First-principles data

Calculations on B3 zinc(II) oxide with PBEsol yield a lattice thermal conductivity (κxx + κyy + κzz)/3 at room temperature of 51.65 W/mK and a lattice thermal conductivity (κxx + κyy + κzz)/3 at room temperature with one isotope per element of 58.08 W/mK. Measurements on ZnO (wurtzite, P63mc) find a thermal conductivity of 0.54 W/(cm K) (300 K). Calculations on trigonal GaAlAsSb (space group #156) (under 8 GPa) with r2SCAN yield a lattice thermal conductivity (κxx + κyy + κzz)/3 at room temperature of 28.41 W/mK, a lattice contribution to the thermal conductivity normal to the c axis at room temperature of 31.37 W/mK, a κL,c(300 K) of 22.47 W/mK and a lattice thermal conductivity (κxx + κyy + κzz)/3 at room temperature with one isotope per element of 28.95 W/mK. With r²SCAN+D3(BJ), we obtain for hexagonal bismuth selenide bromide (space group #186) (remark: doubtful: two programs disagree under rev-vdW-DF2) a lattice thermal conductivity (κxx + κyy + κzz)/3 at room temperature of 2.310 W/mK, a lattice contribution to the thermal conductivity normal to the c axis at room temperature of 3.140 W/mK, a κL,c(300 K) of 0.650 W/mK and a lattice thermal conductivity (κxx + κyy + κzz)/3 at room temperature with one isotope per element of 2.320 W/mK. With PBEsol, we obtain for Sr3CaF8 (space group Pm-3m) a lattice thermal conductivity (κxx + κyy + κzz)/3 at room temperature of 4.413 W/mK and a lattice thermal conductivity (κxx + κyy + κzz)/3 at room temperature with one isotope per element of 4.418 W/mK.